Simulation summary

With r²SCAN, we obtain for SrRuIrGa₂ in I4̄m2 an average volume per atom of 19 Å³/atom.